First-principles data

With r²SCAN, we obtain for CoPtZn2 (space group P4/mmm) an electron occupation of the 3d subshell per cobalt atom of 7.9, a centre of gravity of the occupied Co 3d states with respect to the Fermi energy of -2.43 eV, an electron occupation of the 5d subshell per platinum atom of 9.3, a centre of gravity of the occupied Pt 5d states with respect to the Fermi energy of -3.71 eV, an electron occupation of the 3d subshell per zinc atom of 10 and a centre of gravity of the occupied Zn 3d states with respect to the Fermi energy of -7.58 eV.